Computed values

Compound & Symmetry & Theory & Result \\
\hline
Au4LuSn & P6/mmm & DFT (r2SCAN) & mass density 14.82 g/cm³; average nearest-neighbor distance 2.862 Å; a-axis length 4.754 Å; c lattice constant 6.193 Å; mean bond length between the Lu site and its 14 nearest neighbours 3.120 Å \\
HfSc2Zr6 & C2/m & DFT (r2SCAN) & number of electrons per f.u. not assigned to any atom 0.11 \\